Dy2Pt2O7 [Fd-3m] was studied in DFT-r2SCAN, where its κ_lat along the a axis at room temperature from the phonon Boltzmann equation in r2SCAN equals 17.06 W/m-K, its lattice thermal conductivity along the b axis at room temperature (BTE, r2SCAN) equals 17.06 W/m-K, its lattice thermal conductivity κ_L in the c direction at room temperature from the phonon BTE with the r2SCAN functional equals 17.06 W/m-K, its κ-weighted median phonon MFP (r2SCAN, BTE, 300 K) equals 201.8 nm, its direction-averaged phonon thermal conductivity of the isotopically pure crystal at room temperature from the Boltzmann transport equation with r2SCAN equals 17.14 W/m-K and its fractional four-phonon contribution to the inverse lifetime of heat-carrying phonons at room temperature from Boltzmann transport theory at the r2SCAN level equals 4.8 %.

When BiSbTe3 (R-3m) is measured, the thermal conductivity is 0.6 W/(m K) (single crystal, in the basal plane, 298 K, lattice part, p-type) and the thermal conductivity is 1 W/(m K) (lattice part, p-type). Within r2SCAN+rVV10, BiSbTe3 [R3m] is found to have a κ_lat along the a axis at room temperature from the phonon Boltzmann equation in r2SCAN of 1.85 W/m-K, a lattice thermal conductivity along the b axis at room temperature (BTE, r2SCAN) of 1.85 W/m-K, a lattice thermal conductivity κ_L in the c direction at room temperature from the phonon BTE with the r2SCAN functional of 0.62 W/m-K, a κ-weighted median phonon MFP (r2SCAN, BTE, 300 K) of 21.0 nm, a direction-averaged phonon thermal conductivity of the isotopically pure crystal at room temperature from the Boltzmann transport equation with r2SCAN of 1.45 W/m-K and a fractional four-phonon contribution to the inverse lifetime of heat-carrying phonons at room temperature from Boltzmann transport theory at the r2SCAN level of 8.2 %.

Sr3B2S6 [C2/c] was studied in DFT-r2SCAN, where its κ_lat along the a axis at room temperature from the phonon Boltzmann equation in r2SCAN equals 1.83 W/m-K, its lattice thermal conductivity along the b axis at room temperature (BTE, r2SCAN) equals 1.54 W/m-K, its lattice thermal conductivity κ_L in the c direction at room temperature from the phonon BTE with the r2SCAN functional equals 1.42 W/m-K, its κ-weighted median phonon MFP (r2SCAN, BTE, 300 K) equals 16.7 nm, its direction-averaged phonon thermal conductivity of the isotopically pure crystal at room temperature from the Boltzmann transport equation with r2SCAN equals 1.64 W/m-K and its fractional four-phonon contribution to the inverse lifetime of heat-carrying phonons at room temperature from Boltzmann transport theory at the r2SCAN level equals 8.2 %.

Within DFT-r2SCAN, Ag2BeSiS4 [I-4] is found to have a κ_lat along the a axis at room temperature from the phonon Boltzmann equation in r2SCAN of 1.50 W/m-K, a lattice thermal conductivity along the b axis at room temperature (BTE, r2SCAN) of 1.50 W/m-K, a lattice thermal conductivity κ_L in the c direction at room temperature from the phonon BTE with the r2SCAN functional of 1.21 W/m-K, a κ-weighted median phonon MFP (r2SCAN, BTE, 300 K) of 8.5 nm, a direction-averaged phonon thermal conductivity of the isotopically pure crystal at room temperature from the Boltzmann transport equation with r2SCAN of 1.41 W/m-K and a fractional four-phonon contribution to the inverse lifetime of heat-carrying phonons at room temperature from Boltzmann transport theory at the r2SCAN level of 29.3 %.